Simulation summary

r2SCAN gives Y6TaO12 in R-3 a unit cell volume (hexagonal axes, 57 atoms) of 771.2 Å³.
SevenNet-0 (machine-learned potential) predicts that KMo3Te3 in P63/m has a unit cell volume of 401.5 Å³ and a number of formula units Z of 2.
optB86b-vdW predicts that KCu3S2 in C2/m has a unit cell volume of 422.2 Å³, a number of formula units Z of 4 and a volume per atom of 17.59 Å³.
PBE+D3 predicts that CsLaS2 in R-3m has a unit cell volume (hexagonal axes, 12 atoms) of 392.5 Å³ and a volume per atom of 32.71 Å³.
r2SCAN gives Rb2MoCl4Br2 in I4/mmm a cell volume V (Z = 2) of 544.3 Å³ and a volume per atom of 30.24 Å³.
r2SCAN predicts that KScZr2O6 in Amm2 has a unit cell volume of 282.4 Å³ and a number of atoms in the cell of 20.
LDA predicts that MnSi2 in P6422 has a unit cell volume of 101.4 Å³ and a number of atoms in the cell of 9.
PBE predicts that rock-salt lead telluride in Fm-3m has a volume of the conventional unit cell (Z = 4) of 283.7 Å³ and a volume per atom of 35.46 Å³.
r2SCAN+D4 predicts that LiAgSe in P4/nmm has a volume of the unit cell of 115.8 Å³ and a number of atoms in the cell of 6.
r2SCAN+rVV10 gives TaNbCCl2 in R3m a unit cell volume (hexagonal axes, Z = 3) of 236.2 Å³ and a volume per atom of 15.75 Å³.
PET-OMat-S (machine-learned potential) gives CuSn5 in Cmmm a unit cell volume of 301.4 Å³ and a number of atoms in the cell of 12.
r2SCAN gives B4P3N in P-43m a unit cell volume of 81.09 Å³, a number of atoms in the cell of 8 and a volume per atom of 10.14 Å³.
r2SCAN predicts that half-Heusler LiMgSb in F-43m has a unit cell volume of 291.8 Å³ and a number of formula units Z of 4.
r2SCAN gives ScTa2Ga4 in I4/mmm a cell volume (14 atoms) of 239.4 Å³.
SOGGA predicts that Ca2IrZnC in P4/mmm has a unit-cell volume of 96.25 Å³, a number of formula units Z of 1 and a volume per atom of 19.25 Å³.
EAM (force field) gives CoNi in Pm-3m a unit cell volume of 22.12 Å³ and a number of atoms in the cell of 2.
r2SCAN gives NiTi3Te6 in P-31c a unit cell volume (20 atoms) of 492.0 Å³ and a volume per atom of 24.60 Å³.
r2SCAN predicts that Pd3Se in Cmcm has a unit-cell volume (Z = 4) of 267.5 Å³.
r2SCAN+rVV10 gives P2S7 in P21/c a unit cell volume (36 atoms) of 882.7 Å³ and a volume per atom of 24.52 Å³.
PBEsol predicts that TaRh in Cmcm has a cell volume V of 126.1 Å³ and a number of atoms in the cell of 8.
PBEsol gives Ti2MoVSi4 in Pmmm a cell volume (Z = 1) of 110.3 Å³.
PBE+U gives LiCoMo2O8 in C2/c a conventional cell volume of 530.9 Å³ and a number of formula units Z of 4.
PBE predicts that Hf4NbN5 in I4/mmm has a unit cell volume of 230.0 Å³ and a number of atoms in the cell of 20.
WC gives TaNbC2 in P4/mmm a volume of the unit cell of 44.27 Å³ and a number of formula units Z of 1.
PET-OMat-S (machine-learned potential) predicts that MgSiP2 in Pna21 has a unit cell volume of 340.9 Å³ and a number of atoms in the cell of 16.
MACE-MPA-0 (machine-learned potential) predicts that BaSrMnSnO6 in P3m1 has a conventional cell volume of 151.2 Å³, a number of formula units Z of 1 and a volume per atom of 15.12 Å³.
SevenNet-0 (machine-learned potential) predicts that Ta3Sn in P63/mmc has a conventional cell volume of 153.3 Å³ and a number of formula units Z of 2.
PET-OMat-S (machine-learned potential) predicts that K2CeAg2S4 in C2/m has a unit cell volume of 451.8 Å³, a number of atoms in the cell of 18 and a volume per atom of 25.10 Å³.
PBE+D3(BJ) predicts that Sc2HgO2Te2 in R3m has a volume of the conventional unit cell (hexagonal axes, Z = 3) of 457.4 Å³.
vdW-DF2 predicts that SrBa2NSb in P4/mmm has a cell volume V of 170.0 Å³ and a number of formula units Z of 1.
HSE06 predicts that Na3WO4Cl in P4/nmm has a cell volume of 303.1 Å³ and a number of formula units Z of 2.
r2SCAN+rVV10 gives K2LiYBi2 in P-4m2 a volume of the unit cell of 210.9 Å³, a number of atoms in the cell of 6 and a volume per atom of 35.15 Å³.